DFT results

CaYMnZrO6 [Cc, no. 9]
functional: r2SCAN meta-GGA
magnetization M: 0.40 Bohr magnetons per atom

Rb3Y2NpTe6 [C2/m, no. 12]
functional: r²SCAN+rVV10
magnetization M: 0.33 Bohr magnetons per atom

VRhPt2 [Ama2, no. 40]
functional: r2SCAN meta-GGA
magnetization M: 0.04 Bohr magnetons per atom

12L-perovskite Ba4GdIr3O12
functional: r2SCAN meta-GGA
magnetization M: 0.00 Bohr magnetons per atom

VSn2 [P6422]
functional: DFT (PBEsol)
magnetization M: 0.14 Bohr magnetons per atom

Ti2MoMn [Fm-3m, no. 225]
functional: r2SCAN meta-GGA
magnetization M: 0.00 Bohr magnetons per atom

Y2NiF8 [C2/m, no. 12], (1 1 0) facet, 16.5-Å-thick slab
functional: DFT-LDA
magnetization M: 0.18 Bohr magnetons per atom

Sr4TaVO8 [Cmmm]
functional: r²SCAN+U
magnetization M: 0.00 Bohr magnetons per atom

MoC4O4F6 [P-1]
functional: r²SCAN+U+rVV10
magnetization M: 0.00 Bohr magnetons per atom

BiHfSbO4S [P21/c, no. 14]
functional: r²SCAN+rVV10
magnetization M: 0.00 Bohr magnetons per atom

FePt2Zn [P4/mmm, no. 123]
functional: DFT (PBEsol)
magnetization M: 0.86 Bohr magnetons per atom

TmInTe2 [R-3m, no. 166]
functional: HSEsol
magnetization M: 0.48 Bohr magnetons per atom

Ta3Nb2CrC6 [P3m1, no. 156], under uniaxial strain of -4.5% in the [1-100] direction, other dimensions fixed
functional: DFT-LDA
magnetization M: 0.10 Bohr magnetons per atom

VMoSiC3 [P3m1, no. 156]
functional: PBEsol+SOC
magnetization M: 0.04 Bohr magnetons per atom

Rb3SiTe3 [C2/m, no. 12]
functional: r2SCAN meta-GGA
magnetization M: 0.00 Bohr magnetons per atom

Sr4Ag3As4 [P63/mmc]
functional: DFT (PBEsol)
magnetization M: 0.00 Bohr magnetons per atom

FeVSe4 [Cm, no. 8]
functional: r²SCAN+rVV10
magnetization M: 0.14 Bohr magnetons per atom

KLa2Ti6Bi10 [Fmmm, no. 69]
functional: r²SCAN+rVV10
remark: the magnetic order is undecided
magnetization M: 0.03 Bohr magnetons per atom

ordered CdTe0.75S0.25 [R3m, no. 160]
functional: HSE06 hybrid DFT
magnetization M: 0.00 Bohr magnetons per atom

NbVO4 [C2, no. 5]
functional: r²SCAN+U
magnetization M: 0.33 Bohr magnetons per atom

TmBiO3 [R3c, no. 161]
functional: r2SCAN meta-GGA
remark: 4f moments left out
magnetization M: 0.00 Bohr magnetons per atom

PaAsTe [I4/mmm, no. 139]
functional: r²SCAN+rVV10
magnetization M: 0.00 Bohr magnetons per atom

Y2ScZr [P4mm]
functional: r2SCAN meta-GGA
magnetization M: 0.00 Bohr magnetons per atom

RhOsO4 [Cmmm]
functional: r2SCAN meta-GGA
magnetization M: 0.00 Bohr magnetons per atom

MnNi4Ge [C2/m], (100) surface, 11.2 Å film
functional: r2SCAN meta-GGA
magnetization M: 0.84 Bohr magnetons per atom

CeCu4Al8 [I4/mmm]
functional: r2SCAN meta-GGA
magnetization M: 0.00 Bohr magnetons per atom

Y3TiO [Pm-3m, no. 221]
functional: BEEF-vdW
remark: doubtful: the run may have ended in a false, metastable or unconverged electronic or spin state
magnetization M: 0.00 Bohr magnetons per atom

GdSnN [P4/nmm, no. 129]
functional: MS-PBEl
magnetization M: 2.20 Bohr magnetons per atom

Ag2NiScF7 [Imm2, no. 44]
functional: r²SCAN+U
magnetization M: 0.00 Bohr magnetons per atom

Ca5Ac2 [I4/mmm, no. 139]
functional: r2SCAN meta-GGA
magnetization M: 0.00 Bohr magnetons per atom

Zn3CoTaN4 [Cmm2, no. 35]
functional: r2SCAN meta-GGA
magnetization M: 0.00 Bohr magnetons per atom

cubic perovskite NaMgH3
functional: r2SCAN meta-GGA
magnetization M: 0.00 Bohr magnetons per atom